Simulation summary

Cd_Zn (site 2 of 2) in Sr₂AuZn₃ (Fmmm) (1 in 18) was studied in r2SCAN+D3(BJ)-ATM, where its energy of substitution equals 0.00 eV.
Within r²SCAN, CuHf₄S₈ (F4̄3m) is found to have a density of states at the Fermi level with spin-orbit coupling of 0.25 per eV per atom and an atomisation energy per atom including spin-orbit effects of 5.60 eV/atom.
Within r²SCAN, Na₃La₂(BO₃)₃ (Amm2) is found to have a mean atoms-in-molecules (AIM) basin volume for Na of 9.0 Å3, a mean atoms-in-molecules (AIM) basin volume for La of 17.4 Å3, a mean atoms-in-molecules (AIM) basin volume for B of 1.7 Å3 and a mean atoms-in-molecules (AIM) basin volume for O of 16.1 Å3.
Within r2SCAN+rVV10 with HSE06 band edges, Cu (111)/corundum-structured In₂O₃ (0001) is found to have an n-type barrier height of -0.29 eV.
beta-O (R-3m) was studied in HSE06+D3(BJ), where its calculated VBM–CBM gap equals 4.43 eV.
LaScPd₂Si₂ (P3̄m1) was studied in r²SCAN, where its per-atom electron population of the occupied Pd(4d) states equals 9.2, its occupied Pd 4d band center relative to the Fermi level equals -3.71 eV, its per-atom electron population of the occupied Si(3p) states equals 3.1 and its occupied Si 3p band center relative to the Fermi level equals -2.64 eV.
The (101) surface of marcasite-type RuSb2 (Pnnm) was studied in RPBE (remark: on (101), nearest to Ru), where its RPBE activation energy for H₂ dissociation from the gas phase equals 0.13 eV.
Within r2SCAN+rVV10, Rb2YbCuCl6 (Fm-3m) is found to have a minimum copper–chlorine bond distance d_min of 2.47 Å, a minimum ytterbium–chlorine bond distance d_min of 2.61 Å and a minimum rubidium–chlorine bond distance d_min of 3.59 Å.
Within r2SCAN+rVV10, CuInNpSe3 (Cmcm) is found to have a magnetic moment of 0.00 μB/atom.
BaMg₉Rh₂ (I4₁/amd) was studied in r²SCAN, where its average Ba Bader charge equals 1.10 e, its average Mg Bader charge equals 1.03 e and its average Rh Bader charge equals -5.20 e.
Cd2Hg2ZnS5 (Cm) was studied in TM, where its calculated VBM–CBM gap equals 0.59 eV.
A vacancy of O next to a vacancy of O in HfSiO4 (I41/amd) was studied in HSE06 (remark: shallow levels aren't counted), where its q_max (most positive stable charge) equals 4 e and its minimum stable charge equals -4 e.
CuV2O6 (P-1) was studied in PBEsol+U, where its total (electronic + ionic) dielectric constant equals 12.2.
Tl2ZnMnF6 (Fm-3m) was studied in r2SCAN+U, where its formation energy from the elements equals -2.47 eV/atom.
Within HSE06+SOC, electrons in KSr4(BO3)3 (Ama2) is found to have a Seebeck coefficient at 600 K and a carrier concentration of 1e+18 cm⁻³ of -495 μV K⁻¹, a Seebeck coefficient at 600 K and a carrier concentration of 1e+19 cm⁻³ of -299 μV K⁻¹ and a Seebeck coefficient at 600 K and a carrier concentration of 1e+20 cm⁻³ of -125 μV K⁻¹.
EuCr₂As₂ (I4/mmm) was studied in r²SCAN, where its Eu 5d partial density of states at the Fermi level per eV per Eu atom equals 0.23, its Eu 4f partial density of states at the Fermi level per eV per Eu atom equals 0.96, its Cr 3d partial density of states at the Fermi level per eV per Cr atom equals 0.72, its As 4s partial density of states at the Fermi level per eV per As atom equals 0.035 and its As 4p partial density of states at the Fermi level per eV per As atom equals 0.32.